Simulation summary

r2SCAN meta-GGA run on CIn2NSc4 (space group P-3m1) finished: compression modulus = 99 GPa
r2SCAN meta-GGA run on AcLaO4 (space group Cm) finished: compression modulus = 121 GPa
rev-vdW-DF2 run on cubic perovskite O3SrTi finished: compression modulus = 180 GPa [experiment: bulk modulus = 174 GPa (perovskite, isotropic aggregate)]
r2SCAN meta-GGA run on Al3Nb2Pd (space group P6_3/mmc) finished: compression modulus = 168 GPa